First-principles data

[r²SCAN] Cu6SnGe (Pmm2): theoretical bandgap = 0.0 eV
[r2SCAN+rVV10] Ce2TeSe3 (Pma2, orthorhombic): DOS at E_F = 0.074 per eV per atom
[strained cells' levels (r2SCAN, without spin-orbit coupling)] ZnCdGe2P4 (I-4, tetragonal): conduction-band deformation potential = 4.1 eV
[r²SCAN] Ga2Rh2CoMnTi2 (P-4m2, tetragonal): elastic tensor component C11 = 287 GPa, elastic tensor component C12 = 67.8 GPa, elastic tensor component C13 = 143 GPa, elastic tensor component C33 = 185 GPa, elastic tensor component C44 = 112 GPa, elastic tensor component C66 = 42.3 GPa